Within vdW-DF-cx, CeRhAs (Pnma) is found to have a spin moment at the Ce site of 0.00 μB.